First-principles data

* CaPuO$_{4}$ (R$\bar{3}$m): HSE06 total magnetic moment 2.00 μB per formula unit
* Ba2MoO5 (Pnma): r²SCAN total magnetic moment 0.00 μB per formula unit
* HgS$_{5}$ (P$\bar{4}$b2): r2SCAN+rVV10 total magnetic moment 0.00 μB per formula unit
* Cd6Si2As5Cl5 (C2): r²SCAN total magnetic moment 0.00 μB per formula unit
* half-Heusler ErNiBi (F-43m): WC (remark: other calculations of this phase find no net moment) total magnetic moment 2.74 μB per formula unit
* RbAlTe$_{2}$ (I4/mcm): r2SCAN+rVV10 total magnetic moment 0.00 μB per formula unit
* ScSb$_{3}$Te$_{6}$ (C2/c): r2SCAN+rVV10 total magnetic moment 0.00 μB per formula unit
* Pb$_{3}$SbTe$_{2}$ (P$\bar{3}$m1): r2SCAN+rVV10 total magnetic moment 0.00 μB per formula unit
* Y$_{2}$W$_{2}$O$_{7}$ (C2/m): r2SCAN+U (remark: the magnetic order is undecided) total magnetic moment 0.00 μB per formula unit
* Na$_{3}$CdOF$_{3}$ (P4/mmm): r²SCAN total magnetic moment 0.00 μB per formula unit
* Rh$_{4}$Co$_{6}$NiRu (P$\bar{1}$): r²SCAN (remark: another spin order may be lower) total magnetic moment 16.20 μB per formula unit
* EuGa2Se4 (Fddd): HSE06 total magnetic moment 0.00 μB per formula unit
* LuAlF$_{6}$ (P312): r²SCAN total magnetic moment 0.00 μB per formula unit
* cementite (Fe$_{3}$C): WC total magnetic moment 5.95 μB per formula unit
* Mg$_{6}$NiFeO$_{8}$ (I4/mmm): r2SCAN+U total magnetic moment 2.00 μB per formula unit
* BaCoF$_{6}$ (R$\bar{3}$m): r²SCAN (remark: other calculations of this phase find no net moment) total magnetic moment 5.00 μB per formula unit
* RbAuPo (Cmcm): r2SCAN+rVV10 total magnetic moment 0.00 μB per formula unit
* BaMgSbF (P4/nmm): r²SCAN total magnetic moment 0.00 μB per formula unit
* Fe$_{2}$Co$_{3}$Ir$_{7}$ (Cmmm): v2-sregTM (remark: another spin order may be lower) total magnetic moment 9.97 μB per formula unit
* ScTiB$_{4}$ (Pmma): PBEsol total magnetic moment 0.00 μB per formula unit
* NbNi$_{8}$ (I4/mmm): r²SCAN total magnetic moment 2.46 μB per formula unit
* MnFe$_{2}$Sn (P4/mmm): LDA total magnetic moment 1.11 μB per formula unit
* Na$_{2}$VMn$_{2}$O$_{7}$ (P$\bar{1}$): PBE+U (remark: another spin order may be lower) total magnetic moment 7.00 μB per formula unit
* Zr$_{10}$Sn$_{5}$Bi$_{3}$ (P$\bar{6}$2m): r2SCAN+rVV10 total magnetic moment 0.00 μB per formula unit
* Co$_{3}$(PO$_{4}$)$_{2}$(OH)$_{2}$ (P$\bar{1}$): r2SCAN+U total magnetic moment 1.00 μB per formula unit
* CoFe3 (P4/mmm): WC total magnetic moment 8.98 μB per formula unit
* TaCoIrCu (F-43m): r²SCAN total magnetic moment 0.00 μB per formula unit
* hexagonal NiSe (P63/mmc): PBE total magnetic moment 0.00 μB per formula unit
* LiCa$_{4}$SnGe$_{2}$ (I4/mcm): r²SCAN total magnetic moment 0.44 μB per formula unit
* MgB2H2F6 (R-3): r²SCAN total magnetic moment 0.00 μB per formula unit
* POI$_{3}$ (R3m): optB86b-vdW total magnetic moment 0.00 μB per formula unit
* Y3Co3Sn (Cmcm): AM05 (remark: another spin order may be lower) total magnetic moment 0.92 μB per formula unit